Calculated properties

rhombohedral BiRhF₆ in R3̄ / SevenNet-0 (machine-learned potential) / unit-cell volume (hexagonal axes) 387.5 Å³ / number of atoms in the cell 24
Rh3CuGa2 in P-3m1 / HSE06 / unit-cell volume (6 atoms) 79.15 Å³
C9H11N3O4 in P21 / r2SCAN+rVV10 / unit-cell volume 469.3 Å³ / number of formula units Z 2 / volume per atom 8.690 Å³
orthorhombic Ba₃C in Cmme / HISS / unit-cell volume 698.2 Å³ / number of formula units Z 4
cubic KTaO₃ in Pm3̄m / LDA / unit-cell volume (5 atoms) 61.11 Å³ / volume per atom 12.22 Å³
tetragonal Y₂LuInO in P4/mmm / SevenNet-l3i5 (machine-learned potential) / unit-cell volume (Z = 1) 107.8 Å³ / volume per atom 21.56 Å³
tetragonal BaSr₂In₂ in P4/mbm / r2SCAN / unit-cell volume 372.9 Å³ / number of formula units Z 2 / volume per atom 37.29 Å³
monoclinic BaZnSeS in P2/m / r2SCAN / unit-cell volume (8 atoms) 268.8 Å³ / volume per atom 33.60 Å³
RhAgCuAl5 in P3m1 / MS-PBEl / unit-cell volume (8 atoms) 125.0 Å³
trigonal Cs₂TaCl₆ in P3̄m1 / LDA / unit-cell volume 238.7 Å³ / number of formula units Z 1
monoclinic Co₂VTe₃ in P2₁/m / r2SCAN+rVV10 / unit-cell volume (Z = 2) 270.6 Å³ / volume per atom 22.55 Å³
monoclinic MgCr₂S₄ in C2/m / r2SCAN+rVV10 / unit-cell volume (14 atoms) 250.5 Å³ / volume per atom 17.89 Å³